- AgMn4O8 [Cm, No. 8]: HSE unit cell volume 275.1 Å³, number of formula units Z 2, volume per atom 10.58 Å³